Simulation summary

At the r²SCAN level, Li2ThSnS4 (P2/m) shows a ΔE<sub>f</sub> of -1.47 eV per atom.